Within r2SCAN, AgPd(SO4)2 (space group C2/m) (at 300 K) is found to have an isochoric heat capacity of 2.18 MJ/(m³ K).
Within r2SCAN, BiTiSbO6 (space group P-31c) (at a temperature of 300 K) is found to have an isochoric heat capacity of 2.43 MJ/(m³ K) and a cubic forces at classical thermal displacements percent of harmonic of 14.